{"formula": "YbZnGe", "sg": "No. 186", "xc": "r2SCAN meta-GGA", "total magnetic moment [μB per formula unit]": 0.00}